First-principles data

Formula & Symmetry & Method & Energy above hull [meV/atom] & Cohesive energy [eV/atom] & States at Fermi level [per eV per atom] & Unenhanced Sommerfeld coefficient [mJ/(mol K²)] & Density [g/cm³] & Formation energy with spin-orbit coupling [eV/atom] \\
\hline
PuTh₃Cs₄S₈ & R3̄m, no. 166 & r2SCAN+rVV10 & 38 & 5.11 & 0.44 & 16.6 & 5.94 & -1.942 \\